LDA run on CsCl-type LiAg (Pm-3m) finished: E_form = -0.20 eV/atom
r²SCAN run on Li2CdGe (F-43m), (111) surface finished: γ_surf = 0.63 J/m²